Compound & Space group & Functional & Remark & Result \\
\hline
baddeleyite-type hafnium oxide & - & PBE+rVV10L & - & unit cell volume 138.7 Å³; number of formula units Z 4 \\
SrCo2As2 & I4/mmm & GGA-PBE & - & unit cell volume (10 atoms) 182.9 Å³ \\
LaNi$_2$Si$_2$ & I4/mmm, no. 139 & r²SCAN & - & unit cell volume 162.7 Å³; number of atoms in the cell 10 \\
Zn2Ge2PAs3 & C2 & GGA-PBEsol & - & unit cell volume (16 atoms) 346.4 Å³; volume per atom 21.65 Å³ \\
calcium tungstate & P2/c, no. 13 & r²SCAN & - & unit cell volume 152.5 Å³; number of formula units Z 2 \\
MgPbZnSe3 & P3m1 & MACE-MPA-0 (machine-learned potential) & - & unit cell volume (Z = 1) 177.7 Å³; volume per atom 29.61 Å³ \\
InBeP & P4/nmm, no. 129 & GGA-PBE & - & unit cell volume (6 atoms) 108.9 Å³ \\
Sc$_2$PdCu & P4/mmm, no. 123 & PET-OMAD-S (machine-learned potential) & - & unit cell volume (Z = 1) 67.80 Å³; volume per atom 16.95 Å³ \\
Ba$_3$ZrSn$_2$O$_9$ & P$\bar{3}$m1, no. 164 & SevenNet-l3i5 (machine-learned potential) & - & unit cell volume 223.4 Å³; number of atoms in the cell 15 \\
BeGe$_{20}$Si$_{10}$N$_{40}$ & Pm, no. 6 & r²SCAN & - & unit cell volume 815.1 Å³; number of atoms in the cell 71; volume per atom 11.48 Å³ \\
AuGe$_2$ & C2/c, no. 15 & HSE03 & - & unit cell volume (12 atoms) 223.7 Å³ \\
LiCa$_2$InO$_4$ & P4/mmm, no. 123 & PW91 & - & unit cell volume (8 atoms) 108.7 Å³; volume per atom 13.59 Å³ \\
SrNi$_4$Sn$_2$ & I4/mcm, no. 140 & r²SCAN & - & unit cell volume (28 atoms) 474.3 Å³ \\
antiperovskite Sr$_3$NSb & Pm$\bar{3}$m, no. 221 & PET-OMAD-S (machine-learned potential) & - & unit cell volume (5 atoms) 135.1 Å³; volume per atom 27.01 Å³ \\
C15 CaPt2 & Fd-3m & LDA & - & unit cell volume 428.0 Å³; number of formula units Z 8 \\
LaHgI$_5$ & C2/m, no. 12 & HSE06+D3 & - & unit cell volume 1013 Å³; number of atoms in the cell 28; volume per atom 36.17 Å³ \\
c-silicon & - & AM05 & - & unit cell volume (8 atoms) 160.5 Å³ \\
Mg$_2$Hg$_2$SSe$_3$ & P3m1, no. 156 & GGA-PBEsol & - & unit cell volume 213.4 Å³; number of formula units Z 1 \\
AuPd$_4$In$_3$ & P$\bar{6}$m2, no. 187 & PET-OMat-S (machine-learned potential) & - & unit cell volume 155.5 Å³; number of atoms in the cell 8 \\
Ca2PaScP4 & P2/m & r²SCAN & - & unit cell volume 182.7 Å³; number of formula units Z 1; volume per atom 22.84 Å³ \\
Ru$_5$Rh$_3$ & Im$\bar{3}$m, no. 229 & r2SCAN+rVV10 & doubtful & unit cell volume 228.9 Å³; number of atoms in the cell 16 \\
SiGe & Pmm2, no. 25 & SevenNet-l3i5 (machine-learned potential) & - & unit cell volume 176.0 Å³; number of atoms in the cell 8 \\
VNi$_5$ & C2/m, no. 12 & HSEsol & - & unit cell volume (Z = 2) 124.1 Å³ \\
In$_3$Se$_4$ & C2/m, no. 12 & PET-OMat-S (machine-learned potential) & - & unit cell volume (Z = 2) 381.6 Å³ \\
β-VTeO$_4$ & - & r²SCAN & - & unit cell volume (Z = 4) 323.5 Å³ \\
MgBe$_3$O$_4$ & Cc, no. 9 & r²SCAN & - & unit cell volume 501.1 Å³; number of formula units Z 8 \\
TiCr$_3$Te$_8$ & R$\bar{3}$m, no. 166 & rev-vdW-DF2 & - & unit cell volume (hexagonal axes, Z = 3) 943.9 Å³; volume per atom 26.22 Å³ \\
ScPb$_2$BiO$_6$ & Amm2, no. 38 & r²SCAN & - & unit cell volume (20 atoms) 293.6 Å³; volume per atom 14.68 Å³ \\
Ru$_3$Sn$_7$ & Im$\bar{3}$m, no. 229 & vdW-DF-cx & - & unit cell volume 820.4 Å³; number of formula units Z 4 \\
indium vanadate & F$\bar{4}$3m, no. 216 & PET-OMat-S+D3(BJ) (machine-learned potential) & - & unit cell volume 653.1 Å³; number of atoms in the cell 24 \\
Ca$_2$Y$_4$Au$_4$ZnAgIn$_6$ & Imm2, no. 44 & r²SCAN & - & unit cell volume (36 atoms) 823.4 Å³ \\
Ni$_2$CuPb & P3m1, no. 156 & r²SCAN & - & unit cell volume 165.4 Å³; number of atoms in the cell 12; volume per atom 13.78 Å³ \\